Computed values

formula & space group & method & result \\
\hline
Cu12Al3Si & P4/mmm & r²SCAN & highest Γ-point phonon frequency without LO–TO splitting 325 cm^-1; min. optical phonon freq. 111 cm^-1; RMS phonon frequency 203.2 cm^-1 \\
Y3Pt4Ge6 & P21/m & r²SCAN & highest Γ-point phonon frequency without LO–TO splitting 254 cm^-1; min. optical phonon freq. 33 cm^-1; Y vibrational wavenumber (in phase with its own images) 122.1 cm^-1 \\